Computed values

## Zn2SiO4 phase II, silicon monovacancy (VSi)
r2SCAN with HSE06 band edges results
transition level above valence band (0/-2): 2.60 eV
transition level below conduction band (0/-2): 2.13 eV
transition level above valence band (-3/-4): 4.15 eV
transition level below conduction band (-3/-4): 0.58 eV

## NiTa2F12 [P-1]
r2SCAN+U+rVV10 results
exfoliation energy: 17.8 meV/Å²
exfoliation energy: 28 meV/atom
layer ionisation energy: 9.71 eV